| Compound | Space group | Method | Result |
|---|---|---|---|
| AgMnS2 | C2/m | DFT-r2SCAN | unit cell volume 157.4 Å³; number of atoms in the cell 8 |
| PdAlSb | F-43m | optPBE-vdW | unit cell volume (12 atoms) 250.5 Å³ |
| Sn2Cd4SeTe5 | P3m1 | DFT-PBEsol | unit cell volume 329.2 Å³; number of formula units Z 1 |
| CuHgInS3 | P1 | DFT-r2SCAN | unit cell volume (6 atoms) 136.5 Å³ |
| Sn2S3Te | C2/m | HSE06+D3 | unit cell volume 624.6 Å³; number of atoms in the cell 24; volume per atom 26.03 Å³ |
| CdS | P63mc | DFT-PBEsol | unit cell volume 395.2 Å³; number of atoms in the cell 16 |
| BeAl6O10 | P2_1/c | r2SCAN+rVV10 | unit cell volume 1172 Å³; number of atoms in the cell 136 |
| Mn6Fe4CoGe | Amm2 | DFT-PBEsol | unit cell volume (24 atoms) 264.0 Å³; volume per atom 11.00 Å³ |